Simulation summary

crystal; symmetry; case; method; remark; result
cubic YbPtSb; F-43m, #216; -; WC; -; density of states within about 0.4 eV of the Fermi level 5.299 states/eV per atom
triclinic AgIn6Sn; P-1, #2; -; r2SCAN; -; "shear modulus 7.5 GPa; Young's modulus 21.2 GPa; Poisson ratio 0.41; density 6.95 g/cm³; hydrostatic bulk modulus 40.7 GPa; universal anisotropy index 2.9"
monoclinic C8H8Br4; P21/c, #14; under 1.5 GPa pressure; HSE06+D3(BJ); -; calculated band gap 4.48 eV
monoclinic Y4FeRuCo2; Pm, #6; biaxially strained by -0.75% in the (010) plane; PBEsol+DMFT; -; "largest lasting moment of a d shell in the paramagnet 0.948 μB; largest instantaneous moment of a d shell 1.988 μB; mass enhancement of the quasiparticles 1.693"
monoclinic Rb3MnO4; C2, #5; -; r2SCAN+U; -; "mean Bader charge (Rb) 0.86 e; mean Bader charge (Mn) 1.94 e; mean Bader charge (O) -1.13 e"
Li8N2Se; I41md; Se vacancy, in the growth that favours it most; r2SCAN with HSE06 band edges; further charges may be stable; "formation energy with Fermi level at valence band top (charge +2) -2.01 eV; formation energy with Fermi level at valence band top (charge +1) -1.03 eV; formation energy with Fermi level at valence band top (charge 0) 0.60 eV"
half-Heusler TaCoSn; F-43m, #216; holes; r2SCAN with spin–orbit coupling; The undoped crystal's own electrons and holes change the coefficient by 10 μV/K or more up to 10¹⁸ per cm³ at 900 K, and the second set's often at heavier doping and lower temperature too. Those values hang on the gap, and on giving electrons and holes the same relaxation time. HSE06 gives these bands a gap of 1.44 eV; "Seebeck coefficient at 300 K (doping 1e+18 per cm³) 724 μV/K; Seebeck coefficient at 300 K (doping 1e+19 per cm³) 526 μV/K; Seebeck coefficient at 300 K (doping 1e+20 per cm³) 329 μV/K; Seebeck coefficient at 300 K (doping 1e+21 per cm³) 153 μV/K"
Zr3TiCu2; P4/mmm; -; r2SCAN; -; "interband ε2 (3 eV) 13; interband ε2 (5 eV) 9.4"
YNiRu2C; P4/mmm; -; r2SCAN; -; magnetic moment 0.20 μB per atom
monoclinic Ag2Mn2Fe(PO4)3; C2, #5; -; r2SCAN+U; -; "energy above hull 0.0 meV/atom; density 4.81 g/cm³"
MgW4O12; P1; -; r2SCAN+U; -; density 7.63 g/cm³
rhombohedral Hf3In2; R-3m, #166; under 2 GPa pressure; PBEsol; -; density of states within about 0.2 eV of the Fermi level 0.954 states/eV per atom
Ca2Co5Si4; Fmmm; -; r2SCAN; -; magnetic moment 0.00 μB per atom
orthorhombic Mg3In3Sn2; Pmmm, #47; -; r2SCAN; -; states at the Fermi level 0.38 per eV per atom
NaZnSb; P4/nmm; -; r2SCAN+rVV10; -; calculated band gap 0.00 eV
Ti2FeIr9; P4/mmm; -; r2SCAN; -; "mean Bader basin volume (Ti) 8.2 Å³; mean Bader basin volume (Fe) 9.1 Å³; mean Bader basin volume (Ir) 16.0 Å³"
monoclinic Be23Si5N22; Pm, #6; -; derived from r2SCAN and from diffusion Monte Carlo on cohesion (with LDA's fixed nodes); -; cohesive energy per volume by diffusion Monte Carlo 0.728 eV/Å³
monoclinic rubidium dihydrogen orthophosphate; P21/m, #11; -; r2SCAN; -; "field gradient Vzz (Rb) 1.18 ×10²¹ V/m²; field gradient's asymmetry (Rb) 0.79; quadrupole coupling size (Rb) 3.81 MHz; highest NQR line (Rb) 2.10 MHz; field gradient Vzz (P) -2.32 ×10²¹ V/m²; field gradient's asymmetry (P) 0.94"
kesterite-type Cu2ZnSiTe4; -; neutral V_Cu defect, under copper-rich conditions; r2SCAN; -; formation energy 0.14 eV
VAu7; Fm-3m; -; r2SCAN; -; magnetic moment 0.43 μB per atom
monoclinic CoIr2Si4; C2/m, #12; -; r2SCAN; -; "density 9.598 g/cm³; mean distance to the nearest neighbour 2.357 Å; lattice constant a 12.00 Å; lattice constant b 2.897 Å; lattice constant c 6.136 Å; β of the conventional cell 115.6 °"
monoclinic ZrNi6Zn5; P2/m, #10; -; r2SCAN; -; "elastic constant (C44) 75.9 GPa; elastic constant (C55) 33.6 GPa; elastic constant (C66) 81.6 GPa; elastic constant (C15) -25.2 GPa; elastic constant (C25) 28.8 GPa; elastic constant (C35) -4.9 GPa"
54R-zinc monosulfide; -; -; r2SCAN; -; "mean Bader charge (Zn) 0.96 e; mean Bader charge (S) -0.96 e"
trigonal Zn7PbSe7Te; P3m1, #156; -; revPBE0; -; calculated band gap 1.77 eV
monoclinic RaZr(AsO4)2; C2/m, #12; -; r2SCAN with spin–orbit coupling; -; "valence spin splitting 0.00 meV; valence spin splitting coefficient α 0.00 eV Å; conduction spin splitting 0.00 meV; conduction spin splitting coefficient α 0.00 eV Å"
rhombohedral Ca4IrO6; R-3c, #167; -; r2SCAN; -; formation energy -2.60 eV per atom
Nb2Pt9Al; P4/mmm; -; r2SCAN; -; resistivity times mean free path along worst axis 47.7 ×10⁻¹⁶ Ω m²
rhombohedral Sc2BiS; R-3m, #166; -; LDA; -; elastic Debye temperature 314.8 K
triclinic H5As3O10 (triarsenic acid); P-1, #2; (01-1) surface, outermost layer half a plane of H, subsurface H and O, from the bulk band edges; HSE06; -; surface ionization energy 8.69 eV
tetragonal Ga4NPAs2; P-4m2, #115; -; HSE12s; -; calculated smallest direct gap 0.830 eV
TiGe2/InAlP2(001); -; -; r2SCAN; -; interface energy 0.73 J/m²
Gd2Si2O7; P21/c; (10-1) surface; r2SCAN; -; surface ionization energy 7.22 eV